Calculated properties

Ba2YInS5 (Cmc21)
functional: r2SCAN+rVV10 and r2SCAN
electron Fröhlich coupling constant: 1.34
conduction-band polaron binding energy: 43 meV
e⁻ polaron eff. mass: 0.42 mₑ
hole Fröhlich coupling constant: 2.44
hole polaron stabilization energy: 81 meV
polaronic hole mass: 2.1 mₑ

ilmenite-type CuVO3 (No. 148)
functional: r2SCAN meta-GGA
electron Fröhlich coupling constant: 0.654
conduction-band polaron binding energy: 35 meV
mean LO phonon frequency ω_LO: 53 meV